compound, symmetry, method, highest principal refractive index n_max (λ → ∞), single-oscillator energy E_0 [eV]
Sn5W8O22, P63/m, "r²SCAN with the gap of HSE06, with independent particles", 2.64, 5.2